Computed values

Task: estimate the DFT-PBEsol result for Hg1 Li2 Se3 Si1 Te1 (No. 8).
Answer: cell volume 398.2 Å³, number of formula units Z 2 and volume per atom 24.89 Å³